DFT results

With r2SCAN+rVV10, we obtain for sodium nitrate (0001)/molybdenum diselenide (0001) a W_sep of 0.181 J/m², a shortest nearest-neighbour distance across the interface of 3.11 Å and an interface dipole of -0.101 eV.

Calculations on PbSi₃Ge₄ (R3m) (-0.75% equibiaxial strain in (0001)) with DFT-PBEsol yield a lowest zone-center optical phonon frequency (negative if imaginary) of 30.36 1/cm.